Calculated properties

With HSE, we obtain for a statistically disordered mixed crystal of Y0.125Sc0.875AlO3 (#62) an E_c(k) − E_VBM at zone-boundary k = (0, 0.5, 0.5) of 6.60 eV, a conduction band edge near k = (0, 0, 0.27) relative to the VBM of 6.67 eV, a conduction band edge near k = (0, 0.43, 0) relative to the VBM of 6.69 eV, an E_c(k) − E_VBM at zone-boundary k = (0.5, 0, 0) of 6.74 eV, a conduction band edge near k = (0.33, 0, 0) relative to the VBM of 6.75 eV and a conduction band edge near k = (0, 0, 0.13) relative to the VBM of 6.81 eV.